DFT results

Crystal, Symmetry, Case, Method, Remark, Result
Ba2Y(CO3)2F3, "Pbcn, No. 60", antisite barium on the yttrium sublattice (Ba_Y), r²SCAN with HSE06 band edges, further charges may be stable, unpaired electrons (charge 0) 1; unpaired electrons (charge -1) 0.00
Sc3NSe3 (001) surface, "Pnma, No. 62", -, r2SCAN meta-GGA, -, surface energy 0.38 J/m²